First-principles data

When vacancy-assisted diffusion of substitutional sulfur on oxygen sites in ZrO₂ (monoclinic, +2 charge state) is calculated with RPA+ on HSE06's orbitals (remark: this method missed its lab check), the diffusion barrier in the (1 0 0) plane is 2.42 eV.
We ran RPA+ on HSE06's orbitals on vacancy-assisted diffusion of substitutional fluorine on oxygen sites in Y₂O₃ (bixbyite, +3 charge state) (remark: The guest and the vacancy have formal charges of one sign, so they may repel, and be kept together only by the definition; this method missed its lab check) and found that its barrier to long-range migration in 3D is 1.19 eV.
When ruthenium diffusing interstitially in tetragonal ordered In₀.₅Ga₀.₅As [P4̄m2, tetragonal] (ordered zinc-blende, +1 charge state, unpaired electrons: 1) is calculated with HSE06 (remark: The search reached its limit of time before it had tried every likely hop, so a lower path is likelier than usual), the migration energy in the (0 0 1) plane is 0.57 eV.
We ran HSE06 on Au migration by the interstitial mechanism in TiO2 [P42/mnm] (rutile, charge +1) and found that its E_m along [0 0 1] is 0.74 eV.
When C migration by the interstitial mechanism in ZnSe (zinc-blende, charge 0, unpaired electrons: 2) is calculated with RPA+ on r2SCAN's orbitals (remark: If the spin changes on the way, to 0 unpaired electrons, the barrier in r2SCAN could be as low as 0.99 eV; If the spin changes on the way, to 0 unpaired electrons, the barrier in HSE06 could be as low as 0.88 eV; In r2SCAN, in the smaller cell, this record's own spin lies at only 0.86 eV at the highest saddle of the path with 0 unpaired electrons; this method missed its lab check), the barrier to long-range migration in 3D is 1.31 eV.
When magnesium vacancy (Va_Mg) diffusion in double perovskite Ca₂MgWO₆ (ion charge: 2, path: the easiest) is calculated with r2SCAN on a learned potential's paths, the migration barrier is 5.73 eV.
We ran r2SCAN on a learned potential's paths on Pb migration by the vacancy mechanism in PbSeO3 [P21/m] (charge: 2, path: the easiest) and found that its migration barrier is 1.32 eV.
When copper diffusing interstitially in cubic In₂O₃ [Ia3̄, cubic] (bixbyite, +1 charge state) is calculated with HSE06, the E_mig for 3D diffusion is 0.30 eV.